When MnGa2MoO6 (manganese gallium molybdenum oxide) [C2/c, monoclinic] is calculated with r2SCAN+U, the rms displacement along one axis at 0 K (Mn) is 0.044 Å, the rms displacement along one axis at 0 K (Ga) is 0.037 Å, the rms displacement along one axis at 0 K (Mo) is 0.032 Å and the rms displacement along one axis at 0 K (O) is 0.055 Å.
When Sm2Sn2O7 [Fd-3m] is calculated with r2SCAN meta-GGA, the rms displacement along one axis at 0 K (Sm) is 0.033 Å, the rms displacement along one axis at 0 K (Sn) is 0.029 Å and the rms displacement along one axis at 0 K (O) is 0.054 Å.
We ran r2SCAN+U on VB2O4 [C2/c, monoclinic] and found that its rms displacement along one axis at 0 K (V) is 0.037 Å, its rms displacement along one axis at 0 K (B) is 0.048 Å and its rms displacement along one axis at 0 K (O) is 0.047 Å.
We ran r2SCAN meta-GGA on InNbO4 (indium niobium oxide) [Pnc2, orthorhombic] and found that its rms displacement along one axis at 0 K (In) is 0.033 Å, its rms displacement along one axis at 0 K (Nb) is 0.032 Å and its rms displacement along one axis at 0 K (O) is 0.055 Å.